Computed values

According to r2SCAN shifted to the HSE06 gap, KGaW2O8 (space group P-3m1) has a static index of refraction (electronic only) of 1.79, an electronic part of the relative permittivity (εel) of 3.20, a refractive index at 589 nm of 1.82, a birefringence in the long-wavelength limit of 0.041, an optical birefringence at 589 nm of 0.043 and an Abbe number (νd) of 40. At the r2SCAN+U level, La3CuO6 (space group P2/m) shows a net magnetization of 0.00 μ_B/atom.